Computed values

Task: estimate the DFT-PBEsol result for bcc titanium.
Answer: unit cell volume (2 atoms) 33.04 Å³ and volume per atom 16.52 Å³

Task: estimate the WC result for CdI2-type palladium ditelluride.
Answer: unit cell volume 71.62 Å³, number of atoms in the cell 3 and volume per atom 23.87 Å³

Q: What does DFT-PBEsol give for ordered Cs₀.₅Na₀.₅NbO₃ [Pm] (remark: doubtful: it relaxed to a cell whose proportions differ from the given one's by over 8%)?
A: The unit cell volume (10 atoms) is 152.1 Å³.

Q: What does AM05 give for Ti₃MoZn₂ [Cmmm]?
A: The unit cell volume (12 atoms) is 181.3 Å³.